1. Eu$_{5}$Sn$_{2}$As$_{6}$ in Pbam: r2SCAN+rVV10 ħω_p (intraband, unscreened) 1.01 eV, smallest principal Drude plasma energy ħω_p 0.65 eV, lowest plasmon energy 13.81 eV, solar absorptance α$_{s}$ (opaque) 64 %, daylight transmission at 10 nm thickness 42 %, spectral extent of optical hyperbolicity 0.00 eV